Calculated properties

Calculations on Mg7S24Sc5Ti6 in P-3m1 (double counting: fixed, bands: r2scan, kelvin: 300) with r²SCAN+DMFT at 300 K with a fixed double counting, paramagnetic yield a paramagnet's gap by DMFT of 0.0 eV, a paramagnet's largest lasting local moment along one axis by DMFT of 0.42 μB and a largest instantaneous local moment along one axis by DMFT of 1.47 μB.
With r²SCAN+DMFT at 600 K with a fixed double counting, paramagnetic, we obtain for V2RuN in P63/mmc a paramagnet's gap by DMFT of 0.0 eV, a mass enhancement by DMFT of 1.21, an electronic heat capacity coefficient γ by DMFT, per formula unit of 6.3 mJ/(mol K²), a largest instantaneous local moment along one axis by DMFT of 1.77 μB and a paramagnet's largest lasting local moment along one axis by DMFT of 0.13 μB.